## stannite Cu2CdGeSe4 (space group I-42m)
r²SCAN with HSE06 band edges results
p-type pinning level above the valence band edge: 0.11 eV
n-type doping limit (E_CBM − E_F): 0.15 eV

## Be₂Ge₂AsP₃ (space group C2)
r²SCAN with HSE06 band edges results
p-type pinning level above the valence band edge: -0.25 eV
n-type doping limit (E_CBM − E_F): 0.07 eV

## ordered Hf₀.₅Zr₀.₅O₂ (space group P-4m2)
r²SCAN with HSE06 band edges results
p-type pinning level above the valence band edge: 1.91 eV

## γ-magnesium orthogermanate
r²SCAN with HSE06 band edges results
p-type pinning level above the valence band edge: 1.38 eV
n-type doping limit (E_CBM − E_F): 0.12 eV

## Cu3PSe3S (space group Cm)
r²SCAN with HSE06 band edges results
p-type pinning level above the valence band edge: -1.01 eV
n-type doping limit (E_CBM − E_F): 0.60 eV

## Sr2BiV3O11 (space group P-1)
r²SCAN with HSE06 band edges results
p-type pinning level above the valence band edge: 1.86 eV
n-type doping limit (E_CBM − E_F): 0.87 eV

## CaWO₄ (calcium tungsten oxide) (space group I4₁/a)
r²SCAN with HSE06 band edges results
p-type pinning level above the valence band edge: 1.36 eV

## CdBeS₂ (space group Pna2₁)
r²SCAN with HSE06 band edges results
p-type pinning level above the valence band edge: -0.08 eV
n-type doping limit (E_CBM − E_F): 0.45 eV